Simulation summary

Task: estimate the r2SCAN meta-GGA result for GaPt3Mn2 [C2/m].
Answer: g(EF) 0.24 per eV per atom

Q: What does r2SCAN meta-GGA give for IrNdGe [Pnma]?
A: The g(EF) is 0.56 per eV per atom.

Q: What does r2SCAN+rVV10 give for BiRhBaSb [Cmcm]?
A: The g(EF) is 0.47 per eV per atom.

Task: estimate the r2SCAN meta-GGA result for AlBaGe3 [Fmm2].
Answer: g(EF) 0.31 per eV per atom

Task: estimate the r2SCAN meta-GGA result for PtPd6Fe3 [P21/m].
Answer: g(EF) 0.54 per eV per atom

Task: estimate the r2SCAN meta-GGA result for CuCaSrGe3 [Fmmm].
Answer: g(EF) 0.14 per eV per atom

Task: estimate the r2SCAN+rVV10 result for Ba2Ag [Pnma].
Answer: g(EF) 0.92 per eV per atom

Q: What does r2SCAN meta-GGA give for Sn2In2Pd [I41/amd]?
A: The g(EF) is 0.45 per eV per atom.

Task: estimate the r2SCAN meta-GGA result for ScY2As3 [P-3m1].
Answer: g(EF) 0.088 per eV per atom

Q: What does r2SCAN meta-GGA give for Au4CuPd [C2/m]?
A: The g(EF) is 0.27 per eV per atom.

Task: estimate the r2SCAN meta-GGA result for NiTiGe [Pnma].
Answer: g(EF) 0.12 per eV per atom

Task: estimate the r2SCAN+rVV10 result for VPd2Te6 [Pnnm].
Answer: g(EF) 0.41 per eV per atom

Task: estimate the r2SCAN meta-GGA result for EuAuGe [Imm2].
Answer: g(EF) 0.45 per eV per atom

Q: What does r2SCAN meta-GGA give for FeAuSb4 [P21/c]?
A: The g(EF) is 0.40 per eV per atom.

Task: estimate the r2SCAN meta-GGA result for Ti3SnB [P63/mmc].
Answer: g(EF) 0.43 per eV per atom

Q: What does r2SCAN meta-GGA give for La2MgIn2 [C2/m]?
A: The g(EF) is 0.55 per eV per atom.